First-principles data

formula  symmetry  case  method  remark  defect formation enthalpy ΔH_f [eV]
Hf3Co2Ni2Si5  Pmm2, #25  neutral hafnium vacancy (VHf) (site 2 of 2), 24-atom cell, from the pure elements  r2SCAN+rVV10  doubtful: it includes the strain energy of another functional's geometry  3.18
Sr2Zn4AlGe3  P-4m2  neutral Zn vacancy (site 3 of 3), 30-atom cell, from the pure elements  r2SCAN  -  0.83